[HSEsol] Sn₂ZnSr₂OS₆ in P4̄2₁m: unit cell volume (Z = 2) = 580.6 Å³, volume per atom = 24.19 Å³
[r2SCAN+U] InNi₇Ag₂₃KF₄₈ in P1̄: unit-cell volume = 1094 Å³, number of formula units Z = 1
[GGA-PBEsol] ZnBeSe₂ in Pmn2₁: volume of the unit cell (Z = 2) = 155.6 Å³
[GGA-PBE] Be₂CdGe₂ in P4/nmm: unit cell volume (10 atoms) = 159.2 Å³
[HSE] Al₃CuNiRu in P4mm: unit cell volume (Z = 1) = 76.73 Å³
[GFN1-xTB (tight binding)] W₃SnSe₈ in Imm2 (remark: doubtful: it relaxed to a cell whose proportions differ from the given one's by over 8%): unit cell volume = 466.7 Å³, number of atoms in the cell = 24
[r²SCAN] Al₄CO₄ in Cmc2₁: volume of the conventional unit cell = 445.7 Å³, number of atoms in the cell = 36
[WC] CdMgS₂ in P3m1: cell volume V = 94.88 Å³, number of formula units Z = 1, volume per atom = 23.72 Å³
[MACE-MPA-0 (machine-learned potential)] Sn₄PdNi₂ in C2/m: unit cell volume = 277.7 Å³, number of atoms in the cell = 14
[r2SCAN+U+rVV10] Al₂VO₆H₃ in Pmn2₁: conventional cell volume (24 atoms) = 177.8 Å³
[GFN1-xTB (tight binding)] NiPtCo₂Si₄ in Pm (remark: doubtful: it relaxed to a cell whose proportions differ from the given one's by over 8%): unit cell volume = 107.6 Å³, number of atoms in the cell = 8, volume per atom = 13.45 Å³
[HSE] Ag2ZnSnTe4 in I-4: unit cell volume = 518.9 Å³, number of formula units Z = 2, volume per atom = 32.43 Å³